formula, symmetry, system, functional, remark, result, lab value
SrHfSb2, R-3m, -, r2SCAN+rVV10, -, dip position in the reflection spectrum 490 nm; reflectance at the dip 30 %, -
Pd8GaAl2, C2/m, -, r2SCAN, -, electric field gradient (EFG) Vzz at gallium nuclei -5.16 ×10²¹ V/m²; η of the EFG at Ga 0.03; absolute value of eQV_zz/h at the gallium nucleus 21.3 MHz; max. NQR freq. (Ga) 10.7 MHz; electric field gradient (EFG) Vzz at aluminum nuclei -1.17 ×10²¹ V/m²; η of the EFG at Al 0.81, -
PbAu2Cl8, I422, -, r2SCAN+rVV10, -, distance to the convex hull 0.0 meV/atom; cohesive energy of the solid 2.68 eV/atom; mass density 5.05 g/cc; formation energy E_f calculated with spin–orbit coupling (SOC) -0.727 eV/atom, -
BaGdO3, R-3c, He in an interstitial position (He(i)), r2SCAN, -, binding energy (BE) of one additional He atom -1.05 eV; relaxation volume Ω_rel of an interstitial helium atom 5.3 Å^3; difference in total cell magnetic moment (with minus without one interstitial He atom) 0.00 Bohr magnetons, -
NaCl-type rubidium iodide, -, -, rev-vdW-DF2, -, zone-center TO phonon frequency 79.0 cm⁻¹, zone-centre TO phonon 77 cm⁻¹
LiSr3RuO6, R-3c, -, r2SCAN, -, CBM effective mass 6.30 m_e, -
LaRuSn, C2/m, -, r2SCAN, -, heat of formation -0.63 eV/atom, -
NaGdCu6O8, Pm-3, -, r2SCAN+U, -, mean atomic volume 10.7 Å^3/atom, -
Ca2B6O11 (dicalcium hexaborate), P2_1/c, "Ca vacancy defect (Vac(Ca)), site 4e, (x, y, z) = (0.03, 0.01, 0.28), μ limit with the lowest defect E_form", r2SCAN with HSE06 band edges, -, formation energy ΔEf with the Fermi level at the center of the bandgap -0.29 eV, -
SrZr0.25Hf0.75O3, Pnma, random alloy, r2SCAN, -, average first-neighbour Zr–O interatomic distance 2.10 angstrom; average first-neighbour Hf–O interatomic distance 2.08 angstrom, -
BaTiP2S8, P-3, -, r2SCAN, -, heat of formation -0.98 eV/atom, -
MnAu3, I4/mmm, -, r2SCAN, -, bulk modulus K 139 GPa, -
In2Ge2O7 (indium germanate), P2_1/c, -, HSE06, -, mass density 5.718 g/cc; ⟨dNN⟩ 1.806 angstrom; lattice parameter a 4.955 angstrom; unit cell dimension b 10.49 angstrom; c 5.476 angstrom; lattice parameter β (conventional cell) 96.56 °, -
MnInGaF6, P312, "(0001) facet, a half-occupied layer of In termination above 3 F", r2SCAN+U, -, outward displacement of the outermost In atoms relative to the slab centre -0.42 angstrom, -
AuTiS2, P6_3/mmc, -, r2SCAN, -, largest spin magnetic moment in an atom-centered sphere 0.66 Bohr magnetons, -
ordered MoSe1.5S0.5, P3m1, -, r2SCAN with spin–orbit coupling, "The undoped crystal's own electrons and holes change the coefficient by 10 μV/K or more up to 10¹⁹ per cm³ at 900 K, and the second set's often at heavier doping and lower temperature too. Those values hang on the gap, and on giving electrons and holes the same relaxation time. r2SCAN usually makes a gap too narrow. HSE06 gives these bands a gap of 1.19 eV", Seebeck coefficient S of the undoped material at 600 K -152 μV K⁻¹; Seebeck coefficient S of the undoped material at 900 K -102 μV K⁻¹, -
LiBeBi, P6_3mc, -, r2SCAN, -, phonon thermal conductivity perpendicular to the c-axis at 300 K 5.713 W m-1 K-1, -
Ag2CdGeTe2Se2, C2, -, r2SCAN+rVV10, -, NN Ge–Se separation 2.39 angstrom; NN Ag–Se separation 2.60 angstrom; NN Ge–Te separation 2.61 angstrom; NN Cd–Se separation 2.70 angstrom, -
TiTa3Mo4, P4/mmm, -, r2SCAN, -, electric field gradient (EFG) Vzz at titanium nuclei 0.19 ×10²¹ V/m²; η of the EFG at Ti 0.00; absolute value of eQV_zz/h at the titanium nucleus 1.11 MHz; max. NQR freq. (Ti) 0.237 MHz; electric field gradient (EFG) Vzz at molybdenum nuclei -1.25 ×10²¹ V/m²; η of the EFG at Mo 0.85, -
Mn4FeRh5, P4/mmm, -, r2SCAN, -, Mn 3d orbital occupancy per atom 5.5; centroid of the occupied Mn 3d PDOS (EF = 0) -2.57 eV; Fe 3d orbital occupancy per atom 6.4; centroid of the occupied Fe 3d PDOS (EF = 0) -3.82 eV; Rh 4d orbital occupancy per atom 8.4; centroid of the occupied Rh 4d PDOS (EF = 0) -2.59 eV, -
Mn2Pd6Pt, C2/m, -, r2SCAN, -, free-carrier plasma frequency 3.38 eV; rms band velocity at the Fermi level 2.57 ×10⁵ m/s; ρ0λ product 13.7 ×10⁻¹⁶ Ω m²; minimum plasma frequency 3.05 eV; largest intraband plasma frequency 3.58 eV; resistivity × MFP along the best axis 12.3 ×10⁻¹⁶ Ω m², -
Sc6IrGa5, Cmmm, -, r2SCAN, -, heat of formation -0.72 eV/atom, -
Ti2Ni2Al, P42/mnm, -, r2SCAN, -, mean Ti Bader volume 10.1 Å^3; mean Ni Bader volume 17.6 Å^3; mean Al Bader volume 13.4 Å^3, -
C12H22Cl2MgN10O6, P-1, -, r2SCAN+rVV10, -, energy offset between the first and second valence bands 0.29 eV, -